Calculated properties

Within r2SCAN+rVV10 with HSE06 band edges, a copper-on-gallium antisite defect (Cu(Ga)) in chalcopyrite CuGaTe₂ (under the most favorable growth conditions for the defect) (remark: further charges may be stable) is found to have a formation energy (charge 0, Fermi level at VBM) of 0.72 eV, a formation energy (charge -1, Fermi level at VBM) of 0.83 eV and a formation energy (charge -2, Fermi level at VBM) of 1.24 eV.

Within HSE06 hybrid DFT, cubic Cs₄TlCa₃Br₁₂ (cesium thallium calcium bromide) in Im-3m is found to have a calculated electronic band gap of 0.63 eV.